DFT results

crystal  space group  theory  result
hexagonal ScCoGe  P-62m, #189  r2SCAN  d(log moment)/d(log volume) 1.50; bulk modulus −V(∂P/∂V) 116 GPa
orthorhombic SrCa5Mg2  Immm, #71  r2SCAN  d(log moment)/d(log volume) 1.83; bulk modulus −V(∂P/∂V) 18.1 GPa
spinel trinickel tetrasulfide  -  r2SCAN  d(log moment)/d(log volume) 11.8; bulk modulus −V(∂P/∂V) 99.0 GPa
orthorhombic TiFe2B4  Immm, #71  r2SCAN  d(log moment)/d(log volume) 2.14; bulk modulus −V(∂P/∂V) 205 GPa
rhombohedral Ca2NiPd3  R-3m, #166  r2SCAN  d(log moment)/d(log volume) 6.65; bulk modulus −V(∂P/∂V) 103 GPa
Fe2NiGaN  P4/mmm  r2SCAN  d(log moment)/d(log volume) 1.17; bulk modulus −V(∂P/∂V) 178 GPa
Bi12ZnO20 sillenite  -  r2SCAN  d(log moment)/d(log volume) 8.56; bulk modulus −V(∂P/∂V) 65.6 GPa
La12Co6Pd  Im-3  r2SCAN  d(log moment)/d(log volume) 2.78; bulk modulus −V(∂P/∂V) 37.5 GPa
orthorhombic NiPtO4  Cmmm, #65  r2SCAN+U  d(log moment)/d(log volume) 0.55; bulk modulus −V(∂P/∂V) 175 GPa
SrNiRhSb2  P4/nmm  r2SCAN  d(log moment)/d(log volume) 2.63; bulk modulus −V(∂P/∂V) 90.9 GPa
monoclinic MnNi6Rh2  C2/m, #12  r2SCAN  d(log moment)/d(log volume) 1.23; bulk modulus −V(∂P/∂V) 196 GPa
tetragonal CaMnFeAs2  I-4m2, #119  r2SCAN  d(log moment)/d(log volume) 0.51; bulk modulus −V(∂P/∂V) 57.3 GPa
cubic Ca6Zn2N  Fm-3m, #225  r2SCAN  d(log moment)/d(log volume) 0.04; bulk modulus −V(∂P/∂V) 32.2 GPa
orthorhombic V11Ge8  Pnma, #62  r2SCAN  d(log moment)/d(log volume) 7.71; bulk modulus −V(∂P/∂V) 129 GPa
tetragonal Sc4Mg5Zr  P4/mmm, #123  r2SCAN  d(log moment)/d(log volume) 0.77; bulk modulus −V(∂P/∂V) 55.5 GPa
monoclinic copper aluminate  Cm, #8  r2SCAN  d(log moment)/d(log volume) 0.06; bulk modulus −V(∂P/∂V) 205 GPa
orthorhombic NbVS2  Pnma, #62  r2SCAN  d(log moment)/d(log volume) 5.21; bulk modulus −V(∂P/∂V) 88.4 GPa
tetragonal La12In3Bi  P4/mmm, #123  r2SCAN  d(log moment)/d(log volume) 8.30; bulk modulus −V(∂P/∂V) 37.8 GPa
BaCa2RhIn  P4/mmm  r2SCAN  d(log moment)/d(log volume) 0.69; bulk modulus −V(∂P/∂V) 37.4 GPa
Ca2CoIrN2  Pmmm  r2SCAN  d(log moment)/d(log volume) 0.59
cubic FeNiRhZn  F-43m, #216  r2SCAN  d(log moment)/d(log volume) 0.81; bulk modulus −V(∂P/∂V) 186 GPa
Ba4Ta3VO12  Im-3m  r2SCAN+U  d(log moment)/d(log volume) 1.18; bulk modulus −V(∂P/∂V) 163 GPa
6H-rubidium manganese trichloride  -  r2SCAN+U+rVV10  d(log moment)/d(log volume) 0.10; bulk modulus −V(∂P/∂V) 30.3 GPa
trigonal Sr3ScTi2O9  P-3m1, #164  r2SCAN  d(log moment)/d(log volume) 0.57; bulk modulus −V(∂P/∂V) 163 GPa